crystal & symmetry & method & result \\
\hline
CdSe (cadmium selenide) & P4/nmm, no. 129 & MACE-MPA-0+D3(BJ) (machine-learned potential) & unit cell volume (4 atoms) 104.3 Å³ \\
MgAgSn & F-43m & PET-OMat-S (machine-learned potential) & unit cell volume 281.9 Å³; number of formula units Z 4; volume per atom 23.49 Å³ \\